Simulation summary

Task: estimate the r²SCAN+rVV10 result for amorphous Sn57Zn43 oxide (remark: a learned potential made the glass).
Answer: density (d) 6.356 g/cm^3, tensile modulus 122.559 GPa, ⟨CN_cation⟩ 5.272, average distance between bonded atoms 2.042 Å and per-atom formation energy -1.705 eV atom⁻¹

Q: What does r2SCAN give for Al2Se3 (space group Cc, monoclinic)?
A: The vibrational free energy F_vib at T = 50 K is 38 meV per atom, the vibrational free energy F_vib at T = 100 K is 34 meV per atom, the vibrational free energy F_vib at T = 200 K is 16 meV per atom, the vibrational free energy F_vib at T = 298 K is -12 meV per atom, the vibrational free energy F_vib at T = 600 K is -138 meV per atom and the vibrational free energy F_vib at T = 1000 K is -365 meV per atom.